Within HSE06, MoPtCu [P-6m2] is found to have a unit cell volume of 41.95 Å³ and a number of formula units Z of 1.
rhombohedral ordered K<sub>0.5</sub>Na<sub>0.5</sub>F [R-3m] was studied in r²SCAN+D3(BJ), where its unit cell volume (hexagonal axes) equals 178.3 Å³ and its number of atoms in the cell equals 12.
Within r2SCAN, orthorhombic VMo<sub>2</sub>Al intermetallic [Ama2] is found to have a cell volume V (Z = 4) of 233.9 Å³.
Within PBEsol, tetragonal sodium lithium selenide (NaLiSe) [P4/nmm] is found to have a cell volume (Z = 2) of 130.1 Å³.
monoclinic ScSbSeTe<sub>2</sub> [C2/m] was studied in HSE06+D3(BJ), where its unit cell volume equals 557.5 Å³ and its number of formula units Z equals 4.
RhInO<sub>3</sub> perovskite was studied in revTPSS, where its volume of the unit cell equals 222.0 Å³, its number of formula units Z equals 4 and its volume per atom equals 11.10 Å³.
Within HSE06, tetragonal scandium indium sulfide (ScIn<sub>3</sub>S<sub>6</sub>) [I4<sub>1</sub>/amd] is found to have a unit cell volume of 1894 Å³ and a number of atoms in the cell of 80.
Within r²SCAN+U, triclinic Ca<sub>2</sub>CuP<sub>2</sub>O<sub>8</sub> [P-1] is found to have a unit cell volume of 168.2 Å³ and a number of atoms in the cell of 13.
tetragonal Sn<sub>3</sub>Be<sub>8</sub>RhSi<sub>4</sub>As<sub>16</sub> [I-4] was studied in r²SCANh, where its unit cell volume (64 atoms) equals 1281 Å³ and its volume per atom equals 20.01 Å³.
orthorhombic rubidium tin hydride (RbSnH<sub>3</sub>) [Pnma] was studied in r2SCAN, where its volume of the conventional unit cell (20 atoms) equals 420.6 Å³.
Co7Sb2O12 [C2] was studied in r²SCAN+U, where its unit cell volume (84 atoms) equals 955.9 Å³.
ZrMnZn3Hg [R3m] was studied in PBEsol, where its cell volume V (hexagonal axes, Z = 3) equals 283.9 Å³.
trigonal YPd<sub>2</sub>ZnGa<sub>2</sub> intermetallic [P-3m1] was studied in PET-MAD-S 1.6 (machine-learned potential), where its unit-cell volume equals 105.0 Å³, its number of atoms in the cell equals 6 and its volume per atom equals 17.50 Å³.
Within r²SCAN+rVV10, monoclinic RhAuGe<sub>2</sub>S<sub>6</sub> [Pc] is found to have a cell volume V (40 atoms) of 836.0 Å³ and a volume per atom of 20.90 Å³.
Within PBEsol, WPt [P-1] is found to have a cell volume V of 60.62 Å³, a number of atoms in the cell of 4 and a volume per atom of 15.15 Å³.
Within LDA, ZrRe2O8 [P-3m1] is found to have a unit cell volume (Z = 1) of 174.6 Å³.
monoclinic MgTeO<sub>4</sub> [P2/c] was studied in HSE06+D3, where its volume of the unit cell (12 atoms) equals 128.2 Å³.
Within r²SCAN+D3, TiRh3 [Pm-3m] is found to have a volume of the unit cell (Z = 1) of 54.96 Å³.
Within SevenNet-l3i5 (machine-learned potential), rhombohedral strontium lanthanum titanium oxide (SrLa<sub>2</sub>TiO<sub>6</sub>) [R-3] is found to have a volume of the unit cell (hexagonal axes) of 452.9 Å³, a number of formula units Z of 3 and a volume per atom of 15.10 Å³.
Within r²SCAN+rVV10, orthorhombic potassium gold uranium selenide (KAuUSe<sub>3</sub>) [Cmcm] is found to have a volume of the conventional unit cell of 642.7 Å³ and a number of atoms in the cell of 24.
Within PBEsol, trigonal yttrium scandium selenide (YScSe<sub>2</sub>) [P-3m1] is found to have a unit cell volume of 86.60 Å³ and a number of formula units Z of 1.
pyrite-type magnesium ditelluride [Pa-3] was studied in r²SCAN+rVV10, where its cell volume equals 349.4 Å³ and its number of formula units Z equals 4.
rhombohedral Sc<sub>2</sub>NS [R-3m] was studied in r2SCAN, where its conventional cell volume (hexagonal axes, Z = 3) equals 171.8 Å³.
orthorhombic Ce<sub>2</sub>O<sub>2</sub>Cl<sub>5</sub> [Cmmm] was studied in r2SCAN, where its unit-cell volume (Z = 2) equals 487.7 Å³.
TaAs [P-6m2] was studied in PBE, where its volume of the unit cell equals 35.25 Å³, its number of atoms in the cell equals 2 and its volume per atom equals 17.62 Å³.
cubic ordered Zr<sub>0.5</sub>Ti<sub>0.5</sub>F<sub>3</sub> [Fm-3m] was studied in HSE06, where its volume of the conventional unit cell equals 563.5 Å³ and its number of atoms in the cell equals 32.
orthorhombic antimony sulfoiodide (SbSI) [Pnma] was studied in PBE+D3(BJ), where its unit cell volume equals 345.7 Å³, its number of atoms in the cell equals 12 and its volume per atom equals 28.81 Å³.
Within PBE+D3(BJ), TiSSe [P3m1] is found to have a conventional cell volume of 117.8 Å³, a number of formula units Z of 2 and a volume per atom of 19.63 Å³.
beta-silver aluminate was studied in HSE06, where its unit cell volume (16 atoms) equals 205.5 Å³.
Within MACE-MPA-0+D3(BJ) (machine-learned potential), orthorhombic aluminum niobate (AlNbO<sub>4</sub>) [Cmmm] is found to have a unit cell volume (12 atoms) of 126.1 Å³ and a volume per atom of 10.51 Å³.
hexagonal Ga<sub>3</sub>Nd<sub>3</sub>Ge<sub>2</sub>O<sub>10</sub>S<sub>3</sub> [P-62c] was studied in r²SCAN+D3, where its unit cell volume (Z = 2) equals 637.6 Å³.
Within r²SCAN+rVV10, tetragonal zinc gold tin sulfide (ZnAu<sub>2</sub>SnS<sub>4</sub>) [I-4] is found to have a volume of the unit cell (16 atoms) of 355.8 Å³ and a volume per atom of 22.24 Å³.